{"formula": "perovskite NaSbO3", "sg": "Pnma", "xc": "diffusion Monte Carlo on cohesion (with LDA's fixed nodes, against r2SCAN)", "DMC correction to the cohesive energy [eV per atom]": 0.04}
{"formula": "Zr2Y2O2N2I3F", "sg": "Pmmn, #59", "xc": "diffusion Monte Carlo on cohesion (with LDA's fixed nodes, against r2SCAN+rVV10)", "DMC correction to the cohesive energy [eV per atom]": -0.09}